DFT results

PBEsol gives LaYMo2B2N2 [P4mm] a softest optical mode frequency at q = 0 (negative if unstable) of 117.8 cm^-1, a basal-plane resistivity due to electron-phonon scattering at 300 K of 11.93 μΩ-cm, a ρc (phonon-limited, 300 K) of 33.67 μΩ-cm, a λe-ph of 0.358 and an electron mean free path λ (300 K) of 11.96 nm.
MACE-MPA-0 (machine-learned potential) predicts that tetragonal VFe3 [No. 139] has a softest optical mode frequency at q = 0 (negative if unstable) of 114.1 cm^-1.
PET-OMat-S (machine-learned potential) predicts that orthorhombic cobalt antimony sulfide (CoSbS) [No. 31] (on the lattice of CoAsS) has a softest optical mode frequency at q = 0 (negative if unstable) of 109.9 cm^-1.
rVV10 gives triclinic C10HgMn2O10 [No. 2] (+4.5% biaxial strain in the (010) plane) a softest optical mode frequency at q = 0 (negative if unstable) of 40.51 cm^-1.
MACE-MPA-0+D3(BJ) (machine-learned potential) gives tetragonal CsLiCdTe2 [No. 119] a softest optical mode frequency at q = 0 (negative if unstable) of 47.82 cm^-1.
PBEsol gives Cu2HgSnSe2Te2 [Fmm2] a softest optical mode frequency at q = 0 (negative if unstable) of 33.59 cm^-1, a directionally averaged lattice thermal conductivity κL at 300 K of 2.118 W/(m·K) and a directionally averaged lattice thermal conductivity at 300 K without isotope scattering of 2.129 W/(m·K).
PBEsol predicts that rhombohedral Pb3Sn2S3Se2 [No. 160] (at 1 GPa) has a softest optical mode frequency at q = 0 (negative if unstable) of 36.18 cm^-1.
r²SCAN predicts that sinoite (disilicon dinitride oxide) (-1.5% biaxial strain in the (010) plane) has a softest optical mode frequency at q = 0 (negative if unstable) of 194.4 cm^-1, a directionally averaged lattice thermal conductivity κL at 300 K of 87.07 W/(m·K) and a directionally averaged lattice thermal conductivity at 300 K without isotope scattering of 88.44 W/(m·K).
LDA gives rhombohedral In2HfN2 [No. 166] a softest optical mode frequency at q = 0 (negative if unstable) of 30.26 cm^-1.
HSE06 predicts that tetragonal TaNbW6 [No. 123] has a softest optical mode frequency at q = 0 (negative if unstable) of 130.6 cm^-1.
HSE06 gives tetragonal Sc2Ag3 [No. 139] (at 5 GPa) a softest optical mode frequency at q = 0 (negative if unstable) of 100.5 cm^-1.
Stillinger-Weber (force field) predicts that orthorhombic CdHg4Se3Te2 [No. 44] (+1.6% biaxial strain in the (001) plane) has a softest optical mode frequency at q = 0 (negative if unstable) of 34.04 cm^-1.